Calculated properties

formula & space group & theory & remark & result \\
\hline
Cd₂SnSiP₄ & #40 & SG4 & - & volume of the unit cell 732.3 Å³; number of formula units Z 4; volume per atom 22.88 Å³ \\
half-Heusler HfCoSb & - & AM05 & - & volume of the conventional unit cell (Z = 4) 214.3 Å³; volume per atom 17.86 Å³ \\
ScLaBiAlO₆ & #146 & SevenNet-l3i5 (machine-learned potential) & - & unit cell volume (hexagonal axes, Z = 3) 406.5 Å³ \\
Ga₄NbO₈ & #12 & r2SCAN & - & cell volume V (26 atoms) 298.7 Å³ \\
WMoGe₂Si₂ & #12 & PBE & - & cell volume 174.1 Å³; number of formula units Z 2; volume per atom 14.51 Å³ \\
Sc₄TaP₅ & #71 & MACE-MPA-0 (machine-learned potential) & - & volume of the conventional unit cell 356.4 Å³; number of formula units Z 2; volume per atom 17.82 Å³ \\
Ba₂Hf₂Si₃O₁₂ & #198 & r2SCAN & - & conventional cell volume 1091 Å³; number of formula units Z 4; volume per atom 14.35 Å³ \\
C₅H₄N₂O₂ & #11 & r²SCAN+D3(BJ) & - & conventional cell volume (Z = 2) 247.3 Å³ \\
Ta7Ru6B8 & P6/m & r2SCAN & - & unit cell volume (21 atoms) 243.8 Å³ \\
Ga2AlAs2Bi & P3m1 & WC & - & unit-cell volume 309.0 Å³; number of atoms in the cell 12 \\
MgSc₂In & #47 & MS-B86bl & - & conventional cell volume (4 atoms) 92.42 Å³ \\
BaTaCN & #129 & HSE06 & - & volume of the conventional unit cell 138.7 Å³; number of atoms in the cell 8 \\
ErOI & #129 & r²SCAN+rVV10 & - & unit cell volume 137.2 Å³; number of atoms in the cell 6 \\
Al₂Ga₂SSe₅ & #8 & PET-MAD-S 1.6+D3(BJ) (machine-learned potential) & - & volume of the conventional unit cell 433.4 Å³; number of formula units Z 2; volume per atom 21.67 Å³ \\
HgAl3 & P-6m2 & WC & - & unit cell volume (Z = 1) 70.50 Å³ \\
BAl₂As₂Sb & #119 & PBE & - & cell volume V 265.4 Å³; number of atoms in the cell 12 \\
NiCr₃O₆ & #2 & r²SCAN+U & - & cell volume 193.6 Å³; number of atoms in the cell 20 \\
Sr₂OTe & #129 & r²SCAN+rVV10 & - & conventional cell volume 214.4 Å³; number of formula units Z 2 \\
ordered Sn₀.₂₅Si₀.₂₅Ge₀.₅ & #6 & HSE06 & - & conventional cell volume 200.0 Å³; number of atoms in the cell 8; volume per atom 25.00 Å³ \\
K₂ReI₃Cl₃ & #42 & PBE & - & volume of the conventional unit cell (36 atoms) 1290 Å³ \\
B2 ScCd & Pm-3m & PBEsol & - & conventional cell volume 42.34 Å³; number of formula units Z 1 \\
chalcopyrite ZnGeP2 & I-42d & r²SCAN-L & - & volume of the conventional unit cell 319.8 Å³; number of formula units Z 4 \\
Cu₄SO₃ & #121 & MACE-MPA-0 (machine-learned potential) & - & volume of the conventional unit cell 200.9 Å³; number of atoms in the cell 16 \\
Ni₃Pt₄ & #139 & r2SCAN & - & unit cell volume 187.6 Å³; number of atoms in the cell 14 \\
LaMn4S8 & R-3m & r2SCAN & - & unit cell volume (hexagonal axes) 872.8 Å³; number of formula units Z 3 \\
SnGeP2 & I-42d & PBEsol & - & unit cell volume 344.6 Å³; number of atoms in the cell 16; volume per atom 21.54 Å³ \\
Sc₆As₂PSb₃ & #12 & MACE-MPA-0 (machine-learned potential) & - & cell volume V (24 atoms) 542.8 Å³ \\
Heusler FeCo₂Ga & - & TPSS & - & cell volume V 181.4 Å³; number of formula units Z 4 \\
B2 ZnY & #221 & PBEsol & - & cell volume V (Z = 1) 43.56 Å³; volume per atom 21.78 Å³ \\
La₃Th₄Ga₃ & #11 & r2SCAN & - & conventional cell volume (40 atoms) 1183 Å³ \\
NaLaSn2O6 & R3 & HSE12s & doubtful & unit cell volume (hexagonal axes) 377.0 Å³; number of atoms in the cell 30 \\
Cs2In2(Te4O10)(TeO3)2 & P-1 & r²SCANh & - & unit-cell volume (26 atoms) 477.1 Å³; volume per atom 18.35 Å³ \\